CoMoO₆Sr₂ (P1̄); r2SCAN+U and HSE06; electronic permittivity: 4.89; ionic permittivity: 19.6; refractive index: 2.21; birefringence: 0.008; reflectance below the gap: 0.142; electronic polarisability: 16.7 Å³ per formula unit
Cu₂O₅W (C2/m); HSE06; electronic permittivity: 3.81; refractive index: 1.95; birefringence: 0.134; reflectance below the gap: 0.104; electronic polarisability: 12.4 Å³ per formula unit
Be₂MgP₂ (P3̄m1); r2SCAN; electronic permittivity: 8.63; ionic permittivity: 7.81; refractive index: 2.94; birefringence: 0.024; reflectance below the gap: 0.242; electronic polarisability: 12.2 Å³ per formula unit
NiRuSb₂Ti₂ (I4̄2d); HSE06; electronic permittivity: 17.9; refractive index: 4.24; birefringence: 0.027; reflectance below the gap: 0.382; electronic polarisability: 22.0 Å³ per formula unit
CsDyMo₂O₈ (P2/c); r2SCAN; electronic permittivity: 3.45; ionic permittivity: 6.94; refractive index: 1.86; birefringence: 0.063; reflectance below the gap: 0.090; electronic polarisability: 20.8 Å³ per formula unit
Cr2Ti2O7 (P-1); HSE06, on the structure from r2SCAN+U; electronic permittivity: 5.36
FeSn2(BO3)2 (C2/m); r2SCAN+U+rVV10 and HSE06; electronic permittivity: 4.47; ionic permittivity: 7.22; refractive index: 2.12; birefringence: 0.210; reflectance below the gap: 0.128; electronic polarisability: 18.1 Å³ per formula unit
Sc7NCl12 (R-3); HSE06; electronic permittivity: 8.82; refractive index: 2.97; birefringence: 1.368; reflectance below the gap: 0.246; electronic polarisability: 73.6 Å³ per formula unit
Ba₂BiCuO₆ (I4/mmm); HSE06; electronic permittivity: 7.95; refractive index: 2.82; birefringence: 0.395; reflectance below the gap: 0.227; electronic polarisability: 23.7 Å³ per formula unit
CoNiO₁₂P₄ (C2/c); HSE06; electronic permittivity: 2.69; refractive index: 1.64; birefringence: 0.021; reflectance below the gap: 0.059; electronic polarisability: 18.2 Å³ per formula unit
ClLi₄N (R3̄m); HSE06; electronic permittivity: 3.56; refractive index: 1.89; birefringence: 0.011; reflectance below the gap: 0.094; electronic polarisability: 8.22 Å³ per formula unit
FNaO₄PY (C2/m); HSE06; electronic permittivity: 2.68; refractive index: 1.64; birefringence: 0.030; reflectance below the gap: 0.058; electronic polarisability: 8.25 Å³ per formula unit
C8H16Au2N8Zn (C2/m); HSE06; electronic permittivity: 3.09; refractive index: 1.76; birefringence: 0.229; reflectance below the gap: 0.076; electronic polarisability: 35.1 Å³ per formula unit
Hf₂InPd₂Sb (I4̄2d); r2SCAN; electronic permittivity: 18.5; ionic permittivity: 4.11; refractive index: 4.30; birefringence: 0.013; reflectance below the gap: 0.388; electronic polarisability: 25.8 Å³ per formula unit
BeS₄Zn₃ (I4̄2m); r2SCAN; electronic permittivity: 5.33; ionic permittivity: 2.98; refractive index: 2.31; birefringence: 0.007; reflectance below the gap: 0.156; electronic polarisability: 20.5 Å³ per formula unit
AgInMo₂O₈ (P3̄m1); HSE06; electronic permittivity: 3.32; refractive index: 1.82; birefringence: 0.111; reflectance below the gap: 0.085; electronic polarisability: 19.9 Å³ per formula unit
GaP₃Sr₃ (Cmce); HSE06; electronic permittivity: 7.30; refractive index: 2.70; birefringence: 0.115; reflectance below the gap: 0.211; electronic polarisability: 29.9 Å³ per formula unit
Mg₅O₆V (C2/m); HSE06, on the structure from r2SCAN+U; electronic permittivity: 3.25
AgCaF₆Rh (P4₂nm); r2SCAN (remark: has imaginary modes); electronic permittivity: 2.87; ionic permittivity: 3.04; refractive index: 1.69; birefringence: 0.003; reflectance below the gap: 0.066; electronic polarisability: 12.3 Å³ per formula unit
Ba₄Ga₄Se₁₂Sn (P4̄2₁c); r2SCAN and r2SCAN+rVV10; electronic permittivity: 6.00; ionic permittivity: 5.38; refractive index: 2.45; birefringence: 0.070; reflectance below the gap: 0.177; electronic polarisability: 90.3 Å³ per formula unit
LiO₃Sb (Pnna); HSE06; electronic permittivity: 3.44; refractive index: 1.85; birefringence: 0.128; reflectance below the gap: 0.090; electronic polarisability: 5.80 Å³ per formula unit
BaMgZn2F8 (P-1); HSE06; electronic permittivity: 2.13; refractive index: 1.46; birefringence: 0.054; reflectance below the gap: 0.035; electronic polarisability: 11.0 Å³ per formula unit
BrCl (Cmcm); r2SCAN and r2SCAN+rVV10; electronic permittivity: 5.18; refractive index: 2.28; birefringence: 1.414; reflectance below the gap: 0.152; electronic polarisability: 7.81 Å³ per formula unit; highest polar longitudinal frequency: 281 cm-1
Ba2SnS4 (P21/c); HSE06; electronic permittivity: 4.80; refractive index: 2.19; birefringence: 0.042; reflectance below the gap: 0.139; electronic polarisability: 26.8 Å³ per formula unit
CaF₆Mg₂ (C2/m); r2SCAN; electronic permittivity: 1.93; ionic permittivity: 4.12; refractive index: 1.39; birefringence: 0.019; reflectance below the gap: 0.027; electronic polarisability: 6.64 Å³ per formula unit [observed: CaF6Mg2 (phase not stated): refractive index = 1.411 (at 589 nm, greatest principal value)]
brannerite O₆Ti₂U; HSE06; electronic permittivity: 4.93; refractive index: 2.22; birefringence: 0.087; reflectance below the gap: 0.144; electronic polarisability: 15.3 Å³ per formula unit
GeO (Imm2); HSE06; electronic permittivity: 3.81; refractive index: 1.95; birefringence: 0.446; reflectance below the gap: 0.104; electronic polarisability: 4.58 Å³ per formula unit [observed: GeO (amorphous): refractive index = 1.78]
rutile TiO2 (P42/mnm); r2SCAN; electronic permittivity: 7.00; lowest optical vibration at Γ: 75 cm⁻¹; highest vibration at Γ, with the longitudinal shift: 811 cm⁻¹ [observed: electronic permittivity = 7.33 (rutile, low temperature)]
O₃SeZn (Pbca); HSE06; electronic permittivity: 3.31; refractive index: 1.82; birefringence: 0.165; reflectance below the gap: 0.084; electronic polarisability: 7.01 Å³ per formula unit
LuY7O12 (I212121); HSE06; electronic permittivity: 3.52; refractive index: 1.88; birefringence: 0.001; reflectance below the gap: 0.093; electronic polarisability: 32.2 Å³ per formula unit
AgPSe₃ (C2/m); HSE06; electronic permittivity: 8.72; refractive index: 2.95; birefringence: 0.435; reflectance below the gap: 0.244; electronic polarisability: 20.2 Å³ per formula unit
As₄CsF₁₃ (I4̄); r2SCAN; electronic permittivity: 2.27; ionic permittivity: 7.48; refractive index: 1.51; birefringence: 0.020; reflectance below the gap: 0.041; electronic polarisability: 21.7 Å³ per formula unit